First-principles data

Q: What does DFT (r2SCAN) give for KRh2P2 (I4/mmm)?
A: The cell volume is 200.0 Å³ and the number of formula units Z is 2.

Q: What does hybrid DFT (HSE06) give for Nd3GaO6 (Cmc21)?
A: The unit cell volume (Z = 4) is 595.6 Å³.